compound & symmetry & method & a* minus b* in the CIE L*a*b* colour space \\
\hline
Ba1 Cu9 Ge4 & I4/mcm, No. 140 & r²SCAN & -11.8 \\